Computed values

r2SCAN+rVV10 run on cubic zinc sulfide (110)/antimony trisulfide (100) junction finished: work of separation = 0.293 J/m², shortest distance across = 2.50 Å, interface dipole = 0.701 eV
r2SCAN+rVV10 run on rhodium(100)/VIr₃(100) junction, lattice match 3 finished: work of separation = 7.35 J/m², shortest distance across = 2.63 Å, contact potential = -0.0944 eV
r2SCAN+rVV10 run on P4/mbm Nb3Si2(100) on Fm-3m HfN(100) finished: work of separation = 2.73 J/m², shortest distance across = 2.22 Å, contact potential = 1.27 eV
r2SCAN+rVV10 run on nickel(111)/cubic tantalum nitride (100) junction, lattice match 2 finished: work of separation = 3.58 J/m², shortest distance across = 2.42 Å, contact potential = 1.80 eV
r2SCAN+rVV10 run on tungsten diselenide (0001)/orthorhombic barium titanate (100) junction finished: work of separation = 0.51 J/m², shortest distance across = 2.94 Å, interface dipole = -0.37 eV
r2SCAN+rVV10 run on Pnma Ni2Si(001) on Pnma Ca2Sn(100) (remark: this method failed a lab check: work of separation) finished: work of separation = 2.04 J/m²
r2SCAN+rVV10 run on zirconium monogermanide (010)/hexagonal carbon(0001) junction finished: work of separation = 0.48 J/m², shortest distance across = 2.93 Å, contact potential = -0.73 eV
r2SCAN+rVV10 run on ThGe(100)/scandium monoselenide (100) junction finished: work of separation = 1.00 J/m², shortest distance across = 2.73 Å, contact potential = 0.79 eV
r2SCAN+rVV10 run on silver bromide (100)/indium phosphide (110) junction finished: work of separation = 0.805 J/m², shortest distance across = 2.41 Å, interface dipole = -0.210 eV
r2SCAN+rVV10 run on P63mc AlN(11-20) on Pna21 CdP2(100) finished: work of separation = 0.961 J/m², shortest distance across = 2.35 Å, interface dipole = 0.223 eV
r2SCAN+rVV10 run on cadmium telluride (100)/lead sulfide (100) junction finished: work of separation = 0.431 J/m², shortest distance across = 2.64 Å, interface dipole = 0.865 eV
r2SCAN+rVV10 run on tetragonal zirconia-structured hafnium oxide (101) with a lead(001) overlayer (remark: this method failed a lab check: a work of adhesion's change between two substrates) finished: work of separation = 0.42 J/m², work of adhesion (at most twice the metal's surface energy) = 0.42 J/m², contact angle = 96 degrees
r2SCAN+rVV10 run on I41/amd LuVO4(110) on P41212 TeO2(101) finished: work of separation = 0.44 J/m², shortest distance across = 2.17 Å, interface dipole = 0.48 eV
r2SCAN+rVV10 run on gadolinium aluminate (100)/gadolinium oxide (110) junction, lattice match 2 finished: work of separation = 1.82 J/m², shortest distance across = 2.21 Å, interface dipole = 1.50 eV
r2SCAN+rVV10 run on disilicon dinitride oxide (010) with a nickel(111) overlayer (remark: this method failed its lab check) finished: work of separation = 2.42 J/m², work of adhesion (at most twice the metal's surface energy) = 2.42 J/m², contact angle = 91 degrees
r2SCAN+rVV10 run on TbHg(100)/nickel monosilicide (001) junction finished: work of separation = 3.51 J/m², shortest distance across = 2.68 Å, contact potential = -1.48 eV
r2SCAN+rVV10 run on W(110) on W2C(101) (ζ-Fe2N structure) finished: work of separation = 5.03 J/m², work of adhesion (at most twice the metal's surface energy) = 5.03 J/m², contact angle = 73.4 degrees, spacing = 1.52 Å
r2SCAN+rVV10 run on zinc oxide (112̄0)/ferroelectric orthorhombic hafnium oxide (210) junction, lattice match 3 finished: work of separation = 1.63 J/m², shortest distance across = 1.96 Å, interface dipole = -0.362 eV
r2SCAN+rVV10 run on P63/m Si3N4(0001) on P-3m1 SrMg2As2(0001) finished: work of separation = 2.49 J/m², shortest distance across = 2.11 Å, interface dipole = 2.10 eV
r2SCAN+rVV10 run on Ca₃BiN(110)/lanthanum oxyorthosilicate (100) junction finished: work of separation = 0.96 J/m², shortest distance across = 2.27 Å, interface dipole = 0.32 eV
r2SCAN+rVV10 run on samarium(0001)/Zr₅Si₃(101̄1) junction finished: work of separation = 2.66 J/m², shortest distance across = 2.84 Å, contact potential = -0.16 eV
r2SCAN+rVV10 run on platinum silicide (101)/HfIr₃(110) junction finished: work of separation = 4.54 J/m², shortest distance across = 2.28 Å, contact potential = 0.343 eV
r2SCAN+rVV10 run on Pm-3m Sr3BiN(110) on P-3m1 Ba3MgNb2O9(11-20) finished: work of separation = 0.741 J/m², shortest distance across = 2.48 Å
r2SCAN+rVV10 run on P63/mmc Zr2N2S(0001) on P63mc ZnO(0001)A, fit 2 finished: work of separation = 2.35 J/m², shortest distance across = 1.97 Å, interface dipole = 1.72 eV